Compound	Symmetry	System	Theory	Remark	Result
wurtzite AlN	P63mc	interstitial Ni	r²SCAN with HSE06 band edges	-	zero phonon line (electron capture at charge +1) 2.88 eV; relaxation energy (electron capture at charge +1) 0.82 eV; mean phonon energy (electron capture at charge +1) 74 meV; lower bound on the Huang Rhys factor (electron capture at charge +1) 11.1; classical barrier to nonradiative capture (electron capture at charge +1) 1.29 eV; emission peak if radiative (electron capture at charge +1) 2.06 eV
hexagonal Nb4SnC2Bi	P-6m2	-	r2SCAN	-	mean Bader charge (Nb) 1.29 e; mean Bader charge (Sn) -0.69 e; mean Bader charge (C) -1.89 e; mean Bader charge (Bi) -0.68 e
FePd6Au2	C2/m	-	r²SCAN + SOC	-	orbital moments (spins along b, Au) 0.024 μB
Bi2MoO6	Pca21	electrons	r²SCAN + SOC	-	Seebeck coefficient at 300 K (doping 1e+18 per cm³) -592 μV/K; Seebeck coefficient at 300 K (doping 1e+19 per cm³) -396 μV/K; Seebeck coefficient at 300 K (doping 1e+20 per cm³) -213 μV/K; Seebeck coefficient at 300 K (doping 1e+21 per cm³) -72 μV/K
cubic Ca6Si2O	Fm-3m	-	r²SCAN + SOC	The undoped crystal's own electrons and holes change the coefficient by 10 μV/K or more up to 10¹⁹ per cm³ at 600 K and up to 10²⁰ at 900 K, and the second set's often at heavier doping and lower temperature too. Those values, of which some even have their sign reversed, hang on the gap, and on giving electrons and holes the same relaxation time. r2SCAN usually makes a gap too narrow. HSE06 gives these bands a gap of 0.73 eV	undoped carriers of each sign (300 K) 7.9e+15 per cm³; undoped carriers of each sign (600 K) 2e+18 per cm³; undoped carriers of each sign (900 K) 1.6e+19 per cm³
triclinic Cd2B2O5	P-1	at a temperature of 300 K	r2SCAN	-	cubic forces at classical thermal displacements percent of harmonic 14; four phonon percent of heat carrying phonons scattering 20; tunnelling percent of conductivity 16
KPb2SbCl8	P2/m	-	r²SCAN shifted to the HSE06 gap + SOC	-	onset of direct absorption at 1 per μm 3.02 eV; calculated onset above band gap 0.42 eV; onset of direct absorption at 10 per μm 3.18 eV; direct absorption at 589 nm 0.00 per μm; efficiency of an ideal solar cell 0.5 μm thick by direct absorption 3.6 %
rhombohedral Pt3B2	R-3c	-	vdW-DF-C09	-	volume 12.2 Å³ per atom
Zn3Mn3(AsO4)4	P21/c	-	r²SCAN+U	-	energy above hull 37 meV/atom; density 4.56 g/cm³
Rb3Al2GaBi3H3	R3	+3% uniaxial strain along [1-100], other dimensions held	HSE06	-	lowest optical phonon at the zone centre (negative if imaginary) 44.99 cm⁻¹
orthorhombic VCrGe	Pnma	-	r²SCAN + SOC	-	orbital moments (spins along a, V) -0.018 μB; orbital moments (spins along b, V) -0.019 μB
Rb2LiTbCl6	I4/m	-	r2SCAN	-	density 3.29 g/cm³
RaCoF4	P21	-	HSE06	-	calculated least direct gap 5.13 eV; calculated band gap with spin-orbit coupling 5.12 eV
rhombohedral Ba8AuN4	R-3m	-	r²SCAN+rVV10	-	volume 32.8 Å³ per atom
tetragonal MgAl2Se4	I-4	holes	r²SCAN + SOC	-	Seebeck coefficient at 300 K (doping 1e+18 per cm³) 664 μV/K; Seebeck coefficient at 300 K (doping 1e+19 per cm³) 467 μV/K; Seebeck coefficient at 300 K (doping 1e+20 per cm³) 277 μV/K; Seebeck coefficient at 300 K (doping 1e+21 per cm³) 125 μV/K
crystalline Ni3Al/a-Al2O3	-	-	r²SCAN with HSE06 band edges	a learned potential made the glass; doubtful	hole barrier 3.729 eV